Crystal & Symmetry & System & Functional & Remark & Mean distance from the doped site to its 6 nearest neighbours [Å] \\
\hline
IrNiO$_6$Ra$_2$ & Fm-3m & Cu replacing Ni (CuNi), 1 of 4 replaced & DFT-r2SCAN & doubtful: the cell's symmetry or starting geometry may have kept it from a lower structure & 2.132 \\